Calculated properties

Formula; Symmetry; Case; Theory; Remark; Result
antimony pentafluoride; C2/c; -; r2SCAN+rVV10; -; "mean Bader basin volume (Sb) 8.4 Å³; mean Bader basin volume (F) 14.4 Å³"
zinc-blende AlP; F-43m; Al on P's site; hybrid DFT (HSE06); further charges may be stable; "zero phonon line (hole capture at charge 0) 1.16 eV; relaxation energy (hole capture at charge 0) 0.37 eV; mean phonon energy (hole capture at charge 0) 36 meV; lower bound on the Huang Rhys factor (hole capture at charge 0) 10.3; classical barrier to nonradiative capture (hole capture at charge 0) 0.42 eV; emission peak if radiative (hole capture at charge 0) 0.79 eV"
BaTi2(P2O7)2; C2/c; -; r2SCAN+U; -; "effective density of valence states at 300 K 1.7e+20 per cm³; distance to the next valence band of its spin 0.00 eV; distance to the valence top of the other spin 2.51 eV"
BiSb3S6; P21/m; -; DFT (r2SCAN); -; hole mass (harmonic mean over directions) 1.334 m_e
HfAuGa; P-62m; on the lattice of HfRhGa; r2SCAN+SOC; -; calculated band gap 0.00 eV
CdPtO3; R-3; -; DFT (r2SCAN); -; calculated band gap 1.60 eV
MgCd4S5; Imm2; -; DFT (r2SCAN); -; electron effective mass 0.19 m_e
Au2Ca3Zn4; C2/m; -; DFT (r2SCAN); -; states at the Fermi level 0.55 per eV per atom
PtRhCo8; P4/m; +2% biaxial strain in the (001) plane; PBEsol+DMFT; -; calculated band gap 0.00 eV
AsBaCu; P63/mmc; n-type carriers; HSE06+SOC; -; "Seebeck coefficient at 300 K (doping 1e+18 per cm³) -102 μV/K; Seebeck coefficient at 300 K (doping 1e+19 per cm³) -262 μV/K; Seebeck coefficient at 300 K (doping 1e+20 per cm³) -108 μV/K; Seebeck coefficient at 300 K (doping 1e+21 per cm³) -31 μV/K"
Hf4N2SZn; P-6m2; C atom occupying a N lattice site, sublattice concentration 1/8; DFT (PBEsol); -; density of states within about 0.4 eV of the Fermi level 0.297 states/eV per atom
trigonal Ti2O (0001) contact to rhombohedral RbLaS2 (0001); -; -; r2SCAN+rVV10 with HSE06 band edges; this method failed a lab check: a barrier's change between two metals on one substrate; "electron barrier 3.07 eV; hole barrier 0.35 eV"
Ca6GaN5; P63/mcm; interstitial H atom, Δμ at the growth limit of lowest defect ΔH_f; r2SCAN with HSE06 band edges; further charges may be stable; "formation energy with Fermi level at valence band top (charge +1) -1.16 eV; formation energy with Fermi level at valence band top (charge -1) 2.00 eV"
Mg2Ag9Sn; P4/mmm; -; DFT (r2SCAN); -; "plasma frequency 6.31 eV; rms Fermi velocity 10.1 ×10⁵ m/s; resistivity times mean free path 13.4 ×10⁻¹⁶ Ω m²; lowest plasma frequency 4.65 eV; highest plasma frequency 7.00 eV; resistivity times mean free path along best axis 11.3 ×10⁻¹⁶ Ω m²"
BaCuF7In; C2/c; -; r2SCAN and HSE06; -; highest polar longitudinal frequency 571 cm-1
NbTe3Ti; Cm; -; r2SCAN+rVV10; the magnetic order is undecided; magnetic moment 0.18 μB/atom
CePt4In; F-43m; -; DFT (r2SCAN); -; "electrons per atom (filled shells, In 5s) 1.3; band centre from the Fermi level (filled shells, In 5s) -5.48 eV; electrons per atom (filled shells, In 5p) 1.8; band centre from the Fermi level (filled shells, In 5p) -3.78 eV"
As4AuCa2Pd3; P-4m2; -; DFT (r2SCAN); -; "mean Bader basin volume (Ca) 14.3 Å³; mean Bader basin volume (Pd) 20.2 Å³; mean Bader basin volume (Au) 22.7 Å³; mean Bader basin volume (As) 21.0 Å³"
tin(IV) pyrophosphate; P21/c; -; hybrid DFT (HSE06); -; "calculated least direct gap 6.30 eV; calculated band gap with spin-orbit coupling 6.25 eV; calculated least direct gap with spin-orbit coupling 6.30 eV"
Pb3S4Zn; P-43m; -; DFT (r2SCAN); -; hole mass (harmonic mean over directions) 0.629 m_e
MgSiS3; R-3; -; r2SCAN+D3(BJ); -; formation energy -1.07 eV/atom
TiRh2Pt5; Pbam; -; DFT (r2SCAN); -; "nearest neighbours (Ti–Pt) 2.69 Å; nearest neighbours (Pt–Pt) 2.71 Å; nearest neighbours (Rh–Pt) 2.71 Å; nearest neighbours (Ti–Rh) 2.71 Å"
Mg5Au2; C2/c; -; DFT (r2SCAN); -; calculated band gap with spin-orbit coupling 0.00 eV
Mg3Se2Te; Cc; -; r2SCAN and r2SCAN+rVV10; signs depend on the cell's orientation; "Pockels coefficient (r23) -0.20 pm/V; Pockels coefficient (r13) -0.18 pm/V; Pockels coefficient (r53) 0.01 pm/V; Pockels coefficient (r31) 0.00 pm/V"